* monoclinic TaNi₂Te₃(10-1) surface (space group P2₁/m), 2 Te termination above Te: r2SCAN+rVV10 E_surf 0.19 J m⁻²
* orthorhombic HfVTc(001) surface (space group Imma): r²SCAN E_surf 2.92 J m⁻²
* rhombohedral Tm₃Bi₁₃O₂₄(10-11) surface (space group R3): r²SCAN E_surf 0.46 J m⁻²
* orthorhombic Si₂Se(010) surface (space group Cmcm): r2SCAN+D4 E_surf 0.12 J m⁻²
* tetragonal Ni₄Al(001) surface (space group I4/m), slab thickness = 7.1 Å: r2SCAN+rVV10 E_surf 2.80 J m⁻²
* orthorhombic Er(SeO₃)Cl(001) surface (space group Pnma), OCl termination above Se: r²SCAN E_surf 0.79 J m⁻²
* tetragonal LaNiAs₂(100) surface (space group P4/nmm), slab thickness = 4.0 Å: mBEEF (remark: doubtful: it includes the strain energy of another functional's geometry) E_surf 0.71 J m⁻²
* orthorhombic CsVO₂Cl₂(011) surface (space group Pnma): r2SCAN+rVV10 E_surf 0.22 J m⁻²
* cubic Au₂AgPb(110) surface (space group Fm-3m): r2SCAN+rVV10 E_surf 0.84 J m⁻²
* tetragonal FePd₄(310) surface (space group I4/m): r²SCAN E_surf 1.72 J m⁻²
* monoclinic Al₃PAs₂(100) surface (space group C2), slab thickness = 17.8 Å: PBEsol E_surf 0.89 J m⁻²
* La3BiSe6 (space group Cmc21), (010) surface, ending in 3 Se over Bi: r2SCAN+rVV10 E_surf 0.64 J m⁻²
* trigonal TeS₂(0001) surface (space group P-3m1): r2SCAN+rVV10 E_surf 0.16 J m⁻²
* hexagonal WAlCN(10-13) surface (space group P6₃mc): r²SCAN (remark: may be polar) E_surf 3.06 J m⁻²
* hexagonal MgZr₃C₂(10-10) surface (space group P6₃/mmc), 0.5 Mg (out of MgZr) termination above Zr (out of ZrC), C (out of ZrC), Mg₀.₅Zr (out of MgZr) and ZrC: r²SCAN E_surf 1.79 J m⁻²
* Cu2MnGaS4 (space group I-42m), (001) surface, ending in half a plane of Cu over 2 S: r²SCAN E_surf 0.56 J m⁻²